Simulation summary

When LiMg6Ga (space group Amm2) is calculated with r²SCAN, the magnetic moment is 0.00 μB per formula unit.
We ran r²SCAN on Zr<sub>3</sub>Fe<sub>5</sub>Al (space group P6<sub>3</sub>/mcm, #193) and found that its magnetic moment is 7.49 μB per formula unit.
We ran HSE on CsZrAsS (space group R3m, #160) and found that its magnetic moment is 0.00 μB per formula unit.
When RbErTe2 (space group R-3m) is calculated with GGA-PBEsol (remark: other calculations of this phase find no net moment), the magnetic moment is 2.80 μB per formula unit.
We ran GGA-PBEsol on NiNb<sub>2</sub>O<sub>6</sub> (space group Cmmm, #65) (remark: not the ground state) and found that its magnetic moment is 2.00 μB per formula unit.
We ran r²SCAN on K<sub>2</sub>MgCoF<sub>6</sub> (space group Fm-3m, #225) and found that its magnetic moment is 0.00 μB per formula unit.
We ran r²SCAN+rVV10 on CuMnSb2Se5 (space group Cmc21) and found that its magnetic moment is 4.01 μB per formula unit.
We ran HSE on Ta<sub>3</sub>VPt<sub>4</sub> (space group Fmm2, #42) (remark: another spin order may be lower) and found that its magnetic moment is 0.86 μB per formula unit.
When Nb<sub>3</sub>MoN<sub>6</sub> (space group P2<sub>1</sub>/m, #11) is calculated with r²SCAN, the magnetic moment is 0.00 μB per formula unit.
We ran r²SCAN+rVV10 on Ba<sub>2</sub>FeTaO<sub>6</sub> (space group P4/mmm, #123) (remark: not the ground state) and found that its magnetic moment is 4.70 μB per formula unit.
We ran r²SCAN on Cr5Ga (space group P-3m1) and found that its magnetic moment is 3.0 μB per formula unit.
We ran HSE on Nd<sub>2</sub>O<sub>2</sub>(O<sub>2</sub>) (space group C2/m, #12) (remark: 4f moments left out) and found that its magnetic moment is 0.00 μB per formula unit.
When LiPuF4 (space group I41/a) is calculated with r²SCAN+U, the magnetic moment is 0.00 μB per formula unit.
We ran BEEF-vdW on Pt<sub>5</sub>Ni<sub>4</sub>Au (space group P4/mmm, #123) (remark: another spin order may be lower) and found that its magnetic moment is 4.20 μB per formula unit.
We ran r²SCAN+rVV10 on AgBiTe<sub>2</sub> (space group R-3m, #166) and found that its magnetic moment is 0.00 μB per formula unit.
We ran GGA-PBEsol on FePt<sub>2</sub> (space group C2/m, #12) and found that its magnetic moment is 3.53 μB per formula unit.
We ran r²SCAN+rVV10 on Sc<sub>2</sub>TiBiO<sub>6</sub> (space group R3, #146) (remark: another spin order may be lower) and found that its magnetic moment is 1.0 μB per formula unit.
When ZnGa<sub>2</sub>GeP<sub>4</sub> (space group I-42m, #121) is calculated with r²SCAN, the magnetic moment is 0.00 μB per formula unit.
When Mn<sub>9</sub>CdZn<sub>2</sub>O<sub>16</sub> (space group C2, #5) is calculated with r²SCAN (remark: another spin order may be lower), the magnetic moment is 5.01 μB per formula unit.
We ran r²SCAN on Ni<sub>7</sub>Ga<sub>8</sub> (space group Pm-3m, #221) and found that its magnetic moment is 0.00 μB per formula unit.
When Y2ZnGa2O7 (space group Pnnm) is calculated with r²SCAN, the magnetic moment is 0.00 μB per formula unit.
When CoNi (space group Pm-3m, #221) is calculated with WC, the magnetic moment is 2.30 μB per formula unit.
We ran r²SCAN+rVV10 on LaIO<sub>4</sub> (space group C222<sub>1</sub>, #20) and found that its magnetic moment is 0.00 μB per formula unit.
When Sr<sub>3</sub>Ru<sub>2</sub>Tc<sub>2</sub>O<sub>12</sub> (space group P-4, #81) is calculated with r²SCAN, the magnetic moment is 0.00 μB per formula unit.
We ran r²SCAN on CsAgCl<sub>2</sub> (space group Cmcm, #63) and found that its magnetic moment is 0.00 μB per formula unit.
When K2ReI6 (space group Fm-3m) is calculated with AM05 (remark: other calculations of this phase find no net moment), the magnetic moment is 3.00 μB per formula unit.
When FeCoB<sub>2</sub> (space group Amm2, #38) is calculated with DFT-LDA (remark: other calculations of this phase find no net moment), the magnetic moment is 0.73 μB per formula unit.
We ran r²SCAN on Gd<sub>2</sub>NiPtO<sub>6</sub> (space group P2<sub>1</sub>/c, #14) (remark: the magnetic order is undecided) and found that its magnetic moment is 16.0 μB per formula unit.
We ran PBEsol+SOC on Co<sub>4</sub>Ni (space group C2/m, #12) (remark: another spin order may be lower) and found that its magnetic moment is 7.02 μB per formula unit.
We ran PBE+U on Sr3HfMn2O9 (space group P-3m1) and found that its magnetic moment is 0.00 μB per formula unit.
We ran r²SCAN on BaSr<sub>2</sub>Co<sub>3</sub>O<sub>6</sub> (space group C2, #5) (remark: another spin order may be lower) and found that its magnetic moment is 9.0 μB per formula unit.
When PtMn (space group P4/mmm, #123) is calculated with HSEsol, the magnetic moment is 0.00 μB per formula unit.